DFT results

formula & space group & functional & result \\
\hline
Ba2Zn3Al4Ge & P-4m2 & DFT-r2SCAN & energy above the convex hull 49 meV per atom; E_coh per atom 2.97 eV/atom; electronic density of states at the Fermi level N(EF) 0.32 per eV per atom; γ_band 7.4 mJ/(mol K²); volumetric mass density 4.83 g/cm^3 \\
Ba6GaI5 & C2/m & r2SCAN+rVV10 & energy above the convex hull 0.0 meV per atom; E_coh per atom 3.42 eV/atom; electronic density of states at the Fermi level N(EF) 0.42 per eV per atom; γ_band 11.9 mJ/(mol K²); volumetric mass density 4.95 g/cm^3; formation enthalpy with spin-orbit coupling -1.441 eV/atom \\
BaV2Sb2 & P-1 & PET-OMat, harmonic, at constant volume, on a structure that the potential relaxed and DFT didn't & harmonic heat capacity at 298 K by a learned potential 118.5 J/(mol K) \\
Fe2Pd5Pt & Pbam & DFT-r2SCAN & energy above the convex hull 6 meV per atom; E_coh per atom 4.62 eV/atom; electronic density of states at the Fermi level N(EF) 0.51 per eV per atom; γ_band 9.68 mJ/(mol K²); volumetric mass density 12.06 g/cm^3; formation enthalpy with spin-orbit coupling -0.179 eV/atom \\
La4GaBiO & Cmcm & r2SCAN+rVV10 & energy above the convex hull 71 meV per atom; E_coh per atom 5.06 eV/atom; electronic density of states at the Fermi level N(EF) 0.65 per eV per atom; γ_band 10.78 mJ/(mol K²); volumetric mass density 7.00 g/cm^3; formation enthalpy with spin-orbit coupling -1.430 eV/atom \\
Y6P5S & C2/m & DFT-r2SCAN & energy above the convex hull 0.0 meV per atom; E_coh per atom 5.71 eV/atom; electronic density of states at the Fermi level N(EF) 0.16 per eV per atom; γ_band 4.6 mJ/(mol K²); volumetric mass density 4.41 g/cm^3 \\
CsNaHfO3 & Cmcm & DFT-r2SCAN & vibrational entropy S_vib at T = 50 K 21.6 J/(mol K); vibrational entropy S_vib at T = 100 K 58.2 J/(mol K); vibrational entropy S_vib at T = 200 K 121.2 J/(mol K); vibrational entropy S_vib at T = 298 K 168.0 J/(mol K); vibrational entropy S_vib at T = 600 K 262.2 J/(mol K); vibrational entropy S_vib at T = 1000 K 336.6 J/(mol K) \\
YAm4N5 & I4/m & DFT-r2SCAN & energy above the convex hull 18 meV per atom; E_coh per atom 5.13 eV/atom; electronic density of states at the Fermi level N(EF) 0.81 per eV per atom; γ_band 19.2 mJ/(mol K²); volumetric mass density 12.18 g/cm^3; formation enthalpy with spin-orbit coupling -1.506 eV/atom \\
BiPtS3 & P3 & PET-MAD, harmonic, at constant volume, on a structure that the potential relaxed and DFT didn't & harmonic heat capacity at 298 K by a learned potential 114.5 J/(mol K) \\
CoCN2 (cobalt cyanamide) & P63/mmc & PBEsol+DMFT & electronic specific heat coefficient Cel/T 5.560 mJ/(mol K²) \\
LaYNi2Ge2 & P-3m1 & DFT-r2SCAN & energy above the convex hull 26 meV per atom; E_coh per atom 4.96 eV/atom; electronic density of states at the Fermi level N(EF) 0.89 per eV per atom; γ_band 12.60 mJ/(mol K²); volumetric mass density 6.83 g/cm^3 \\
InAsO3 & R3m & r2SCAN, harmonic, at constant volume & CV(298 K) from r2SCAN harmonic phonons 96.5 J/(mol K) \\
FePt2Cu3 & Fddd & DFT-r2SCAN & energy above the convex hull 55 meV per atom; E_coh per atom 4.79 eV/atom; electronic density of states at the Fermi level N(EF) 0.51 per eV per atom; γ_band 7.26 mJ/(mol K²); volumetric mass density 13.52 g/cm^3; formation enthalpy with spin-orbit coupling -0.158 eV/atom \\
NiGa4Al & I4/mcm & DFT-r2SCAN & energy above the convex hull 48 meV per atom; E_coh per atom 3.46 eV/atom; electronic density of states at the Fermi level N(EF) 0.17 per eV per atom; γ_band 2.46 mJ/(mol K²); volumetric mass density 6.49 g/cm^3 \\
CoTeI & Pmmn & PBEsol+DMFT & electronic specific heat coefficient Cel/T 3.651 mJ/(mol K²) \\
ZrMo2N4 & Pbcm & PET-MAD, harmonic, on a structure that the potential relaxed and DFT didn't & ω_upper/ω_lower of the lowest phonon gap (MLIP, 1 if none) 1.26; zero-point energy from a machine-learned potential 79.1 meV per atom; S_vib (298 K, MLIP) 100.8 J/(mol K) \\